Pb5S4Te (Immm), (001) surface, 10.6 Å film by DFT-r2SCAN => surface electron affinity 4.4 eV
Sr2LaCu2GaO7 (Ima2), (310) surface, ending in Cu over Sr, from the bulk band edges by DFT-HSE06 => surface electron affinity 2.4 eV
Ba2HfTe2S2 (I4/mmm), (001) surface, ending in Te over Ba, from the bulk band edges by DFT-HSE06 => surface electron affinity 4.3 eV
cubic Cr4GeS8 (F-43m, No. 216), (100) surface, outermost layer 2 S, subsurface 2 S and 2 Cr, from the bulk band edges by DFT-r2SCAN => surface electron affinity 5.4 eV
tetragonal KReO4 (I41/a, No. 88), (110) surface, outermost layer O, subsurface O, from the bulk band edges by DFT-HSE06 => surface electron affinity 3.2 eV
rhombohedral Mg4TeSe3 (R3m, No. 160), (10-116) surface, outermost layer Mg4TeSe3, subsurface Mg4TeSe3, from the bulk band edges by DFT-HSE06 => surface electron affinity 3.3 eV
monoclinic Cu2InGaTe2Se2 (C2, No. 5), (110) surface, outermost layer Te, subsurface In, from the bulk band edges by DFT-HSE06 => surface electron affinity 4.2 eV
tetragonal Zn2SeS (P-4m2, No. 115), (100) surface, outermost layer ZnSe, subsurface ZnS, from the bulk band edges by DFT-r2SCAN => surface electron affinity 4.0 eV
rhombohedral La2NiZnO6 (R-3, No. 148), (11-20) surface, 11.0 Å slab by DFT-HSE06 => surface electron affinity 5.3 eV
chalcopyrite BeSiN2 (I-42d, No. 122), (102) surface, outermost layer BeSiN2, subsurface BeSiN2, from the bulk band edges by DFT-HSE06 => surface electron affinity 2.8 eV
orthorhombic SrCaCrF7 (Pnma, No. 62), (001) surface, outermost layer Ca, subsurface 2 F, from the bulk band edges by DFT-HSE06 => surface electron affinity 0.5 eV
trigonal CaIr2P2 (P3221, No. 154), (10-10) surface, outermost layer a half-occupied layer of P, subsurface Ca, from the bulk band edges by DFT-r2SCAN => surface electron affinity 3.2 eV
triclinic BaV2F12 (P1, No. 1), 2D slab, 2-layer-thick film by r2SCAN+D3(BJ) => surface electron affinity 6.9 eV
monoclinic CaV2O4 (P21/c, No. 14), (010) surface, outermost layer O, subsurface O and Ca, from the bulk band edges by DFT-HSE06 => surface electron affinity 2.5 eV
Cu2Al2Te3S (C2), (110) surface, ending in S over Al, from the bulk band edges by r2SCAN+rVV10 => surface electron affinity 3.7 eV
orthorhombic GaBr2 (Pnna, No. 52), (001) surface, outermost layer 2 Br, subsurface GaBr2, from the bulk band edges by r2SCAN+rVV10 => surface electron affinity 3.8 eV